[r2SCAN+SOC] Ni2Cu3Al3 (P-62m), In substituting for Al, 1 in 9: electronic density of states near the Fermi level (within about 0.4 eV) = 0.290 states/eV per atom
[r²SCAN] YSc3Pd2 (Pmc2_1): free-carrier plasma energy without interband screening = 2.02 eV, smallest eigenvalue of the unscreened plasma frequency tensor = 1.56 eV, lowest plasmon energy = 12.30 eV, localized surface plasmon resonance quality factor −ε1/ε2 at 633 nm = 0.20, solar-weighted absorptance of an optically thick sample = 47 %, daylight transmittance of a 10 nm film = 34 %